Q: What does r2SCAN give for orthorhombic Ta-Al-Sn compound Ta2AlSn3 in Fmm2, #42?
A: The cell volume V is 531.6 Å³ and the number of atoms in the cell is 24.